Simulation summary

| Crystal | Symmetry | System | Functional | Remark | Heat of solution ΔH_sol from the pure element [eV] |
|---|---|---|---|---|---|
| SrPtIn | Pnma, orthorhombic | dilute Cr impurity | r2SCAN | it replaces In; with a chemical potential of -0.7 eV for the replaced atom | 0.87 |
| Ce₂PtIn₈ | P4/mmm, tetragonal | dilute Mn impurity | r2SCAN | it replaces Pt; with a chemical potential of -2.02 eV for the replaced atom | -0.23 |
| MgZr₅N₆ | C2/m, monoclinic | dilute Ba impurity | r2SCAN | it replaces Mg; with a chemical potential of -1.76 eV for the replaced atom | 2.59 |
| L12 ScAl₃ | - | dilute Mn impurity | r2SCAN | it replaces Sc; with a chemical potential of -1.92 eV for the replaced atom | -0.21 |